First-principles data

[DFT-r2SCAN] V2Ca4O9 (P-3c1, No. 165): electronic permittivity = 4.39, refractive index = 2.10, birefringence = 0.002, reflectance below the gap = 0.125, electronic polarisability = 23.7 Å³ per formula unit, highest polar longitudinal frequency = 775 cm-1
[DFT-r2SCAN] ZrHfO4 (Pc, No. 7), H_{i}-O_{i} pair, modeled as an ordered alloy: transition level above valence band (+1/-1) = 1.14 eV, transition level above valence band (-1/-3) = 3.37 eV
[r2SCAN+rVV10 shifted to the HSE06 gap] C22H24N2NiO8 (P-1, No. 2): onset of direct absorption at 10 per μm = 3.53 eV, direct absorption at 589 nm = 0.00 per μm, efficiency of an ideal solar cell 0.5 μm thick by direct absorption = 2.8 %
[DFT-r2SCAN] MnCeSi (P4/nmm, No. 129): computed band gap = 0.00 eV
[r2SCAN+rVV10] Ba2AuS3 (Immm): elastic constant (C11) = 71.5 GPa, elastic constant (C12) = 23.5 GPa, elastic constant (C13) = 25.7 GPa, elastic constant (C22) = 125 GPa, elastic constant (C23) = 27.9 GPa, elastic constant (C33) = 130 GPa
[DFT-r2SCAN] Mo6Nb (R-3m, No. 166), (10-17) surface plane: surface energy = 2.97 J/m²
[DFT-r2SCAN] SrLa2YCo (P4/mmm): nearest neighbours (La–Co) = 2.74 Å, nearest neighbours (Y–Co) = 2.87 Å, nearest neighbours (Sr–Y) = 3.87 Å
[r2SCAN+rVV10 shifted to the HSE06 gap] GaSeF (Pnnm, No. 58): onset of direct absorption at 1 per μm = 3.84 eV, computed onset above band gap = 0.11 eV, onset of direct absorption at 10 per μm = 4.44 eV, direct absorption at 589 nm = 0.00 per μm, efficiency of an ideal solar cell 0.5 μm thick by direct absorption = 0.3 %
[r2SCAN+U and HSE06] Ba2MnV2O9H (P21/m, No. 11): strongest infrared line = 3024 cm-1, strongest infrared line's intensity = 3898 km/mol, total infrared intensity = 14892 km/mol, highest polar longitudinal frequency = 3067 cm-1
[DD-RSH-CAM+SOC] Au2B2S2TeSe (C2, No. 5): computed band gap = 1.04 eV
[DFT-r2SCAN] Fe3RhPd2 (Cmmm): field gradient Vzz (Rh) = 1.29 ×10²¹ V/m², field gradient's asymmetry (Rh) = 0.23, field gradient Vzz (Pd) = 3.84 ×10²¹ V/m², field gradient's asymmetry (Pd) = 0.10, quadrupole coupling size (Pd) = 61.4 MHz, highest NQR line (Pd) = 18.4 MHz
[DFT-PBEsol] W3V5 (Cmmm, No. 65), with the lattice vectors of Ta5W3: density of states within about 0.2 eV of the Fermi level = 1.405 states/eV per atom
[r2SCAN + spin-orbit coupling] C15H17FN2O5 (P21, No. 4): valence spin splitting = 0.00 meV, conduction spin splitting = 0.00 meV
[r2SCAN+rVV10] cubic K3OI (100)/trigonal CaCd2As2 (0001): work of separation = 1.02 J/m², shortest distance across = 2.21 Å, interface dipole = -2.32 eV
[r2SCAN+rVV10] cubic NbSrO3, (1 0 0) surface plane: surface energy = 1.49 J/m²
[r2SCAN+U] V5(PO4)2(P2O7)2 (P21/c): mean Bader basin volume (V) = 8.5 Å³, mean Bader basin volume (P) = 2.8 Å³, mean Bader basin volume (O) = 15.4 Å³
[DFT-r2SCAN] In6Ni4La (I-42m, No. 121): bulk modulus = 94 GPa
[DFT-r2SCAN] Li3In(BO3)2 (P21/c): energy of formation = -2.37 eV per atom
[DFT-r2SCAN] Sn2Pd3Ca2 (C2/m, No. 12): states at the Fermi level = 0.36 per eV per atom
[r2SCAN+rVV10] Ca2Rb3Cl7 (I4/mmm, No. 139): electron mass (in the ab plane) = 0.45 m_e, electron mass (along c) = 0.50 m_e
[DFT-r2SCAN] Bi7Ti4TaO21 (C2): energy of formation = -2.27 eV per atom
[r2SCANh, of the electrons alone, at long wavelengths] sillenite-type Bi12SiO20: birefringence = 0.000, refractive index = 2.310 [experiment: refractive index = 2.54 (single crystal, at 633 nm)]
[DFT-r2SCAN] Ti2HgO5 (P-1, No. 2), (0 1 -1) surface plane: surface energy = 0.42 J/m²
[DFT-r2SCAN] ScB9N (R-3m, No. 166): states at the Fermi level per eV per atom of its element (Sc 3d) = 0.54, states at the Fermi level per eV per atom of its element (B 2p) = 0.038, states at the Fermi level per eV per atom of its element (N 2p) = 0.004